Simulation summary

PBE+D3(BJ) run on ReSSe (space group P3m1) finished: cell volume = 213.3 Å³, number of formula units Z = 4